B2 HoMg(110)/tetragonal Ag2BaGeS4(110) by r2SCAN+rVV10 (remark: this method failed a lab check: work of separation) -> work of interfacial separation 1.98 J m⁻²